Crystal, Space group, Case, Method, Remark, Result
Sr2PdIn3, P63/mmc, -, r2SCAN, -, occupation n_4d per Pd atom 9.4; centre of gravity of the occupied Pd 4d states with respect to the Fermi energy -2.83 eV; occupation n_5s per In atom 1.3; centre of gravity of the occupied In 5s states with respect to the Fermi energy -5.51 eV; occupation n_5p per In atom 2.5; centre of gravity of the occupied In 5p states with respect to the Fermi energy -2.34 eV
SiPN3, P21, -, G₀W₀@r2SCAN, -, offset of the lowest direct bandgap above the fundamental bandgap in one-shot GW before excitonic corrections 0.11 eV
M-type TaYO4, -, -, r2SCAN, -, position of the strongest Raman peak 820 cm^-1; area percentage of the strongest Raman peak 27; scattering efficiency of the most intense Raman band 230 ×10⁻⁹ per cm per sr; Raman efficiency summed over all modes 840 ×10⁻⁹ per cm per sr; mean ε_∞ 4.29
Y2Ba3O6, I4/mmm, "H interstitial (H_i), in the growth that favours it most", r2SCAN with HSE06 band edges, -, formation energy E_f of the defect with charge +1 for a Fermi level at the top of the valence band -1.61 eV; formation energy E_f of the defect with charge -1 for a Fermi level at the top of the valence band 3.12 eV
Sr2Mn2O5, Pbam, "(010) surface, ending in O over Sr, from the bulk band edges", HSE06, -, conduction band minimum below the vacuum level 2.77 eV
As38S62 glass, -, -, r2SCAN+rVV10, a learned potential made the glass; this method failed its lab check; its conductivities tend to be low, κ_AF(600 K) 0.199 W/(m·K)
CuAg3S2, P1, -, r2SCAN, -, ⟨V_Bader⟩(Ag) 21.3 Å³; ⟨V_Bader⟩(Cu) 16.6 Å³; ⟨V_Bader⟩(S) 22.4 Å³
ZrHfO4, Pc, "Si at the Hf position (Si_Hf), an ordered alloy", HSE06, -, trap level E_t − E_v (+/0) 1.02 eV; trap depth E_c − E_t (+/0) 4.56 eV; trap level E_t − E_v (0/-) 4.92 eV; trap depth E_c − E_t (0/-) 0.66 eV
SnTeSe, C2/m, at 300 K, r2SCAN+rVV10, -, grain-interior phonon thermal conductivity parallel to a at 100 nm grain size 1.1 W/(m·K); lattice thermal conductivity along the b axis within a single 100 nm grain 3.5 W/(m·K); lattice thermal conductivity κ_L of an individual 100 nm crystallite along the c axis 3.1 W/(m·K)
Mn2Ba3O8, R-3m, -, r2SCAN+U, without LO-TO splitting, highest-frequency Γ mode without LO–TO splitting 840 cm^-1
SrAs2O6, P-31m, "(10-10) surface, ending in half a plane of SrO2 over As", r2SCAN, -, surface energy γ 0.99 J m⁻²
SnZrO3, R-3, holes, HSE06 + SOC, -, absolute Seebeck coefficient S(T = 900 K) at doping level N = 1e+18 cm⁻³ 564 μV/K; absolute Seebeck coefficient S(T = 900 K) at doping level N = 1e+19 cm⁻³ 366 μV/K; absolute Seebeck coefficient S(T = 900 K) at doping level N = 1e+20 cm⁻³ 181 μV/K; absolute Seebeck coefficient S(T = 900 K) at doping level N = 1e+21 cm⁻³ 52 μV/K
C10H13Cl3CoN4, Cc, -, r2SCAN+rVV10, -, occupation n_3d per Co atom 7.3; occupied Co 3d band center relative to the valence band maximum -2.08 eV; occupation n_2p per C atom 2.6; occupied C 2p band center relative to the valence band maximum -5.51 eV; occupation n_2p per N atom 3.7; occupied N 2p band center relative to the valence band maximum -5.95 eV
Mo3V2Nb2, C2/m, -, r2SCAN, -, worst-axis resistivity scaling figure of merit ρ_0 × λ 11.2 ×10⁻¹⁶ Ω m²
MnCa2Br6, C2/m, -, r2SCAN+U+rVV10, -, b-axis electron effective mass 0.66 m_0
Cd5B3O9Cl, Cm, -, DD-r2SCANH, -, calculated largest eigenvalue gap in the neighborhood of the Fermi level 4.914 eV; calculated HOMO-LUMO gap 4.914 eV